Simulation summary

| Formula | Symmetry | System | Method | Remark | Result | expt. |
|---|---|---|---|---|---|---|
| PtHfSi | F-43m | at 10 GPa | AM05 | - | theoretical band gap 1.41 eV | - |
| Ti3NbC2N2 | P4mm | - | HSE06 | - | density of states within about 0.2 eV of the Fermi level 0.290 states/eV per atom | - |
| V12La11O36 | P1 | - | r²SCAN+U | - | volume 12.1 Å³/atom | - |
| Sr2GeI6 | R-3m | - | r²SCAN+rVV10 | - | electron density of states mass 0.65 m_e; effective density of conduction states at 300 K 1.3e+19 per cm³; distance to the next conduction band 0.77 eV; hole mass 1.5 m_e; hole density of states mass 2.7 m_e; effective density of valence states at 300 K 1.1e+20 per cm³ | - |
| Sn5EuI12 | C2/m | - | r²SCAN+rVV10 | - | nearest neighbours (Sn–I) 3.18 Å; nearest neighbours (Eu–I) 3.22 Å | - |
| TaLuO4 | I41/a | - | BLYP | - | theoretical band gap 4.14 eV | - |
| Rb7O2Br3 | I4/mmm | - | r²SCAN+rVV10 | - | electrons per atom (filled shells, Rb 4p) 6.0; band centre from the valence band top (filled shells, Rb 4p) -11.86 eV; electrons per atom (filled shells, O 2p) 5.4; band centre from the valence band top (filled shells, O 2p) -0.60 eV; electrons per atom (filled shells, Br 4p) 5.7; band centre from the valence band top (filled shells, Br 4p) -4.21 eV | - |
| Rh2CuSe4 | Fd-3m | Cu 2p level, reference: copper, in space group 225 | r2SCAN | - | binding energy from the Fermi level 932.26 eV; binding energy shift -0.44 eV; initial state part of the shift -0.45 eV; screening part of the shift 0.01 eV | - |
| La3As2Sb | P-3m1 | - | MACE-MPA-0 (machine-learned potential) | - | volume 31.5 Å³/atom | - |
| potassium β-alumina (Al11KO17) | - | - | r2SCAN | - | bulk modulus 168 GPa | - |
| α-Al(100)/chalcopyrite-type CuPN2(110) stack, fit 3 | - | - | r²SCAN+rVV10 | - | shortest distance across 1.88 Å; interface dipole -0.627 eV | - |
| Ca2N | Fd-3m | - | r2SCAN | - | colour CIELAB (L*) 53; colour CIELAB (a*) -14; colour CIELAB (b*) 1; colour CIELAB (C*) 14 | - |
| MnRuLaSi2 | I-4m2 | - | HSE06 | - | magnetic moment 0.56 μB/atom | - |
| CsBaFe3F12 | C2/c | - | r²SCAN+U | - | mean Bader charge (Cs) 0.95 e; mean Bader charge (Ba) 1.77 e; mean Bader charge (Fe) 2.15 e; mean Bader charge (F) -0.76 e | - |
| β-TeI | - | - | r²SCAN+rVV10 shifted to the HSE06 gap | - | refractive index at long wavelengths 3.43; electronic permittivity 11.7; refractive index at 589 nm 4.93; birefringence at long wavelengths 0.537; birefringence at 589 nm 1.811; onset of direct absorption at 1 per μm 1.72 eV | TeI (α, P-1): electronic permittivity = 12 |
| NaCdInCl6 | P-31c | - | r²SCAN+rVV10 | - | electron mass (in the ab plane) 0.51 m_e; electron mass (along c) 0.53 m_e | - |
| HgTeCl | C2/m | - | r²SCAN+rVV10 | - | exfoliation energy 25.6 meV/Å²; exfoliation energy 139 meV/atom; layer ionisation energy 5.60 eV | - |
| InAu4Ca5 | P4/mmm | - | r2SCAN | - | elastic constant (C11) 78.1 GPa; elastic constant (C12) 37.1 GPa; elastic constant (C13) 40.4 GPa; elastic constant (C33) 69.6 GPa; elastic constant (C44) 28.5 GPa; elastic constant (C66) 25.4 GPa | - |
| AlRhRuSc | Pmmm | - | r2SCAN | - | electrons per atom (filled shells, Sc 3d) 1.8; band centre from the Fermi level (filled shells, Sc 3d) -2.46 eV; electrons per atom (filled shells, Ru 4d) 7.6; band centre from the Fermi level (filled shells, Ru 4d) -1.81 eV; electrons per atom (filled shells, Rh 4d) 8.4; band centre from the Fermi level (filled shells, Rh 4d) -2.62 eV | - |
| Ga2Co6Y3 | Im-3m | - | r2SCAN | - | electrons outside the atoms per formula unit 0.26 | - |
| c-BN | - | Si–Mg complex (Si(B)–Mg(B)) | HSE06 | at or just beyond a band edge in HSE06 | transition level above valence band (0/-2) 6.10 eV; transition level below conduction band (0/-2) -0.30 eV | - |
| Hf2C | P-3m1 | - | r²SCAN+D3(BJ)-ATM | - | density of states within about 0.2 eV of the Fermi level 0.610 states/eV per atom; mean Fermi velocity 3.661 10⁵ m/s | - |
| Pd6YSi4 | P-6m2 | - | r2SCAN | - | reflectance (450 nm) 49 %; reflectance (550 nm) 44 %; reflectance (633 nm) 47 %; reflectance (650 nm) 50 % | - |
| Sc6CP2Se3 | C2/m | - | r2SCAN | - | plasma frequency 3.49 eV; rms Fermi velocity 4.94 ×10⁵ m/s; resistivity times mean free path 20.9 ×10⁻¹⁶ Ω m²; lowest plasma frequency 2.79 eV; highest plasma frequency 4.04 eV; resistivity times mean free path along best axis 16.4 ×10⁻¹⁶ Ω m² | - |